First-principles data

compound; space group; method; remark; relative total energy (C2/m phase taken as zero) [meV atom⁻¹]
AgBO₂ (silver metaborate); I4̄2d, tetragonal; LDA; doubtful: it includes the strain energy of another functional's geometry; 25.18